{"compound": "YScRhCu", "space_group": "F-43m, cubic", "method": "DFT-r2SCAN", "Sc–Rh nearest-neighbor distance [angstrom]": 2.89, "Y–Cu nearest-neighbor distance [angstrom]": 2.89, "Y–Rh nearest-neighbor distance [angstrom]": 2.89}
{"compound": "ScNiAl", "space_group": "P-62m, hexagonal", "method": "DFT-PBEsol", "remark": "without LO-TO splitting", "top zone-centre optical mode [1/cm]": 332}
{"compound": "B1 SrS", "method": "r2SCAN+rVV10 shifted to the HSE06 gap", "photon energy hν at the 10 per micron onset of direct absorption [eV]": 4.10, "α_direct at λ = 589 nm [per μm]": 0.00, "maximum theoretical PV efficiency for a 0.5-micrometer-thick absorber (direct absorption only) [%]": 0.0}
{"compound": "Sc2GaF9", "space_group": "P-3m1", "system": "-1.2% uniaxial strain along [0001]", "method": "HSE06+BSE", "binding energy of the lowest Q = 0 exciton [eV]": 2.670, "lowest bright exciton energy [eV]": 6.507, "real part of the complex refractive index at 589 nm with excitonic effects": 1.510}
{"compound": "Sr2Pd", "space_group": "I4/mmm, tetragonal", "method": "r2SCAN+SOC", "remark": "doubtful", "DOS within ~0.2 eV of E_F [states/eV per atom]": 0.574, "⟨v_F⟩ [10⁵ m/s]": 4.164}
{"compound": "Cu2V3Sb(PO4)6", "space_group": "P1", "method": "r2SCAN+U", "magnetization [T]": 0.10, "DOS spin polarization at E_F [%]": 100}
{"compound": "Ca3SiBr2", "space_group": "C2/m", "method": "AFQMC on cohesion (with the RPA's size correction)", "AFQMC cohesive energy [eV per atom]": 3.54, "correlation share of E_coh [%]": 32}
{"compound": "hexagonal BaNiO3(11-20)/tetragonal Ba2HfS4(001)", "method": "r2SCAN+rVV10", "work of separation per unit area [J/m^2]": 0.849, "smallest cross-interface atomic separation [angstrom]": 2.55, "interfacial dipole [eV]": -0.00335}
{"compound": "LiMnUSe4", "space_group": "Imma", "method": "r2SCAN+rVV10", "calculated band gap of the insulating spin channel [eV]": 2.11}
{"compound": "Sr2Bi2O5", "space_group": "P21/m, monoclinic", "method": "DFT-r2SCAN", "single-crystal elastic constant C11 [GPa]": 63.5, "single-crystal elastic constant C12 [GPa]": 30.7, "single-crystal elastic constant C13 [GPa]": 23.7, "single-crystal elastic constant C22 [GPa]": 141, "single-crystal elastic constant C23 [GPa]": 35.2, "single-crystal elastic constant C33 [GPa]": 95.5}
{"compound": "LiTlAl2Br8", "space_group": "P-3, trigonal", "method": "r2SCAN+rVV10", "Tl 6s electron count per atom (filled states)": 2.0, "occupied Tl 6s band center relative to the valence band maximum [eV]": -3.26, "Tl 6p electron count per atom (filled states)": 0.6, "Al 3p electron count per atom (filled states)": 1.6, "Br 4p electron count per atom (filled states)": 5.4, "occupied Br 4p band center relative to the valence band maximum [eV]": -1.33}
{"compound": "Sc6MnSb2(0001) surface", "space_group": "P-62m, hexagonal", "system": "Sc3Mn-terminated, with Sc3Sb2 beneath", "method": "DFT-r2SCAN", "work function φ [eV]": 3.37}